crystal	symmetry	theory	result
YMoB4	No. 55	DFT-r2SCAN	mean optical dielectric constant 30.06
Mo8O23	P2/c	r2SCAN+U	second-order elastic constant C44 38.7 GPa; second-order elastic constant C55 65.0 GPa; second-order elastic constant C66 45.5 GPa; second-order elastic constant C15 4.8 GPa; second-order elastic constant C25 1.6 GPa; second-order elastic constant C35 0.4 GPa